Ga2 Ge1 N4 Zn1 (Pmm2, #25)
functional: GGA-PBEsol
unit cell volume (Z = 1): 91.54 Å³
volume per atom: 11.44 Å³

Nb2 O6 V1 (P42/mnm, #136)
functional: r2SCAN+rVV10
unit cell volume: 204.3 Å³
number of formula units Z: 2

Al1 As1 Ga1 Sb1 (Cm, #8)
functional: PET-OMat-S (machine-learned potential)
unit cell volume (16 atoms): 428.1 Å³
volume per atom: 26.76 Å³

Ag1 Al4 Ni2 (R-3m, #166)
functional: r2SCAN+rVV10
unit cell volume (hexagonal axes, Z = 3): 332.1 Å³